cubic caesium calcium chloride, using the r2SCAN-rVV10 relaxed structure by an optimally tuned hybrid with spin-orbit coupling -> calculated E_gap 9.0 eV
Rb5NaAl3O3(BO3)3 (P-6, hexagonal) by HSE -> calculated E_gap 4.3 eV